Computed values

Within full matrix elements in PBEsol, on HSE06's bands, RbTlO2 (R-3m) (carriers: electrons) is found to have an electron mobility calculated with full electron–phonon matrix elements of 180 cm2/V·s.